{"compound": "orthorhombic Ni5P2Th", "space_group": "Immm, #71", "method": "r2SCAN meta-GGA", "cell volume (16 atoms) [Å³]": 213.3}
{"compound": "rhombohedral In2N4ScY", "space_group": "R3m, #160", "method": "PET-OMat-S (machine-learned potential)", "cell volume (hexagonal axes) [Å³]": 313.8, "number of formula units Z": 3}